{"compound": "orthorhombic In3Zn3Ti2", "space_group": "Pmmm", "method": "r2SCAN", "principal component of the electric field gradient at the titanium site [×10²¹ V/m²]": -0.19, "quadrupole asymmetry parameter for titanium": 0.76, "Ti NQCC (absolute value) [MHz]": 1.11, "max. NQR freq. (Ti) [MHz]": 0.224}
{"compound": "KCaCu2Cl6", "space_group": "P-1", "method": "r²SCAN+U+rVV10", "principal component of the electric field gradient at the potassium site [×10²¹ V/m²]": 0.96, "quadrupole asymmetry parameter for potassium": 0.57, "K NQCC (absolute value) [MHz]": 1.40, "max. NQR freq. (K) [MHz]": 0.739, "principal component of the electric field gradient at the calcium site [×10²¹ V/m²]": 0.79, "quadrupole asymmetry parameter for calcium": 0.17}
{"compound": "rhombohedral Zr4ZnS8", "space_group": "R-3m", "method": "r2SCAN", "principal component of the electric field gradient at the zinc site [×10²¹ V/m²]": 0.24, "quadrupole asymmetry parameter for zinc": 0.00, "Zn NQCC (absolute value) [MHz]": 0.694, "max. NQR freq. (Zn) [MHz]": 0.208}
{"compound": "trigonal PuZnAcO6", "space_group": "P312", "method": "r²SCAN+U", "principal component of the electric field gradient at the zinc site [×10²¹ V/m²]": 1.01, "quadrupole asymmetry parameter for zinc": 0.00, "Zn NQCC (absolute value) [MHz]": 2.98, "max. NQR freq. (Zn) [MHz]": 0.895, "principal component of the electric field gradient at the actinium site [×10²¹ V/m²]": -25.5, "quadrupole asymmetry parameter for actinium": 0.00}
{"compound": "tetragonal Zn4Ca", "space_group": "I4/mmm", "method": "r2SCAN", "principal component of the electric field gradient at the calcium site [×10²¹ V/m²]": 1.02, "quadrupole asymmetry parameter for calcium": 0.00, "Ca NQCC (absolute value) [MHz]": 1.01, "max. NQR freq. (Ca) [MHz]": 0.216}
{"compound": "tetragonal RhNbTaTi", "space_group": "P4mm", "method": "r2SCAN", "principal component of the electric field gradient at the rhodium site [×10²¹ V/m²]": -9.80, "quadrupole asymmetry parameter for rhodium": 0.00}
{"compound": "DyPtSi", "space_group": "Pnma", "method": "r2SCAN", "principal component of the electric field gradient at the silicon site [×10²¹ V/m²]": 2.48, "quadrupole asymmetry parameter for silicon": 0.12}
{"compound": "CaFeO3", "space_group": "P21/c", "method": "r²SCAN+U", "principal component of the electric field gradient at the calcium site [×10²¹ V/m²]": -1.95, "quadrupole asymmetry parameter for calcium": 0.66, "Ca NQCC (absolute value) [MHz]": 1.93, "max. NQR freq. (Ca) [MHz]": 0.394}